{"compound": "C7H15F6N2O2P", "space_group": "P21", "method": "r2SCAN+rVV10", "unit cell volume (Z = 2) [Å³]": 545.8, "volume per atom [Å³]": 8.270}
{"compound": "SrPtO3", "space_group": "Imma", "method": "r²SCAN", "unit cell volume (Z = 4) [Å³]": 250.3}
{"compound": "Y3ZnAl2", "space_group": "P4/mmm", "method": "HSE", "unit cell volume [Å³]": 139.3, "number of formula units Z": 1}
{"compound": "Al3Sc2Au2Zn", "space_group": "P-4m2", "method": "r²SCAN", "unit cell volume [Å³]": 137.6, "number of atoms in the cell": 8}
{"compound": "La2Ni3Bi4", "space_group": "P4mm", "method": "r2SCAN+rVV10", "unit cell volume [Å³]": 211.7, "number of atoms in the cell": 9, "volume per atom [Å³]": 23.52}
{"compound": "SiSb2", "space_group": "Pa-3", "method": "PET-OMAD-S (machine-learned potential)", "unit cell volume (Z = 4) [Å³]": 291.1, "volume per atom [Å³]": 24.26}
{"compound": "Pd4Ag2Au", "space_group": "Immm", "method": "HSE", "unit cell volume (14 atoms) [Å³]": 224.3, "volume per atom [Å³]": 16.02}
{"compound": "NiCu2Al", "space_group": "I-4m2", "method": "MACE-MPA-0 (machine-learned potential)", "unit cell volume (Z = 2) [Å³]": 95.85}
{"compound": "BaLa2TiO6", "space_group": "R3", "method": "MACE-MPA-0+D3(BJ) (machine-learned potential)", "unit cell volume (hexagonal axes) [Å³]": 484.9, "number of atoms in the cell": 30, "volume per atom [Å³]": 16.16}
{"compound": "FePt2Cd", "space_group": "P4/mmm", "method": "GGA-PBEsol", "unit cell volume [Å³]": 60.23, "number of atoms in the cell": 4}
{"compound": "Mn2Pd3AgAu5", "space_group": "Cm", "method": "GGA-PBEsol", "unit cell volume [Å³]": 345.2, "number of formula units Z": 2, "volume per atom [Å³]": 15.69}
{"compound": "tetragonal Mn2B", "space_group": "I4/mcm", "method": "RPBE", "unit cell volume [Å³]": 109.4, "number of formula units Z": 4}